{"formula": "CdGaICl4", "sg": "C2/m, No. 12", "xc": "r2SCAN+rVV10", "V/N [Å3/atom]": 29.6}